Simulation summary

We ran Stillinger-Weber (force field) on Hg3ZnSe4 (I-42m, No. 121) and found that its conventional cell volume (16 atoms) is 427.5 Å³.